First-principles data

## Pd5Al in P-62m
DFT-r2SCAN results
density of states at the Fermi level: 0.68 per eV per atom

## Zn<sub>3</sub>Ga<sub>7</sub> in C2/m, monoclinic
DFT-r2SCAN results
density of states at the Fermi level: 0.33 per eV per atom

## ScMgAg in Pnma, orthorhombic
DFT-r2SCAN results
density of states at the Fermi level: 0.79 per eV per atom

## ScZr<sub>2</sub>Ti in Pmmn, orthorhombic
DFT-r2SCAN results
density of states at the Fermi level: 1.09 per eV per atom

## Sr2IrPdGa4 in Amm2
DFT-r2SCAN results
density of states at the Fermi level: 0.47 per eV per atom

## Ta6RuRh5 in Immm
DFT-r2SCAN results
density of states at the Fermi level: 0.76 per eV per atom

## K<sub>3</sub>Au<sub>2</sub> in Immm, orthorhombic
DFT-r2SCAN results
density of states at the Fermi level: 0.34 per eV per atom

## Nb<sub>3</sub>WSe<sub>8</sub> in Cm, monoclinic
r²SCAN+rVV10 results
density of states at the Fermi level: 0.15 per eV per atom

## CaCoRhB<sub>2</sub> in I-4m2, tetragonal
DFT-r2SCAN results
density of states at the Fermi level: 0.16 per eV per atom

## Pt<sub>2</sub>NbGe in Pmma, orthorhombic
DFT-r2SCAN results
density of states at the Fermi level: 0.56 per eV per atom

## BaCoIrGe<sub>2</sub> in I-4m2, tetragonal
DFT-r2SCAN results
density of states at the Fermi level: 0.26 per eV per atom

## ZrGa<sub>2</sub>Al in P4/mmm, tetragonal
DFT-r2SCAN results
density of states at the Fermi level: 0.40 per eV per atom

## Y<sub>10</sub>NiAl<sub>3</sub> in P6<sub>3</sub>/mmc, hexagonal
DFT-r2SCAN results
density of states at the Fermi level: 0.71 per eV per atom

## Sc<sub>2</sub>Ni<sub>4</sub>Zn<sub>5</sub> in Fmmm, orthorhombic
DFT-r2SCAN results
density of states at the Fermi level: 0.59 per eV per atom

## BaIn<sub>2</sub>Sn<sub>6</sub> in Immm, orthorhombic
DFT-r2SCAN results
density of states at the Fermi level: 0.43 per eV per atom

## Sr<sub>2</sub>Mg<sub>6</sub>Ag<sub>3</sub> in P-62m, hexagonal
DFT-r2SCAN results
density of states at the Fermi level: 0.55 per eV per atom

## Hf<sub>4</sub>C<sub>2</sub>N in C2/m, monoclinic
DFT-r2SCAN results
density of states at the Fermi level: 0.31 per eV per atom

## TiCo<sub>3</sub>Ga<sub>2</sub> in P-3m1, trigonal
DFT-r2SCAN results
density of states at the Fermi level: 0.25 per eV per atom

## RuPd<sub>7</sub> in Fm-3m, cubic
DFT-r2SCAN results
density of states at the Fermi level: 1.34 per eV per atom

## Au4CuMgZn2 in R-3m
DFT-r2SCAN results
density of states at the Fermi level: 0.25 per eV per atom

## CaLaPd<sub>2</sub> in Pmc2<sub>1</sub>, orthorhombic
DFT-r2SCAN results
density of states at the Fermi level: 0.64 per eV per atom

## Y<sub>2</sub>Ni<sub>3</sub>PtGa<sub>4</sub> in P-4m2, tetragonal
DFT-r2SCAN results
density of states at the Fermi level: 0.58 per eV per atom

## Ba2MgNbO6 in Fm-3m
DFT-r2SCAN results
density of states at the Fermi level: 0.46 per eV per atom

## Yb<sub>2</sub>Zn<sub>17</sub> in R-3m, rhombohedral
DFT-r2SCAN results
density of states at the Fermi level: 0.45 per eV per atom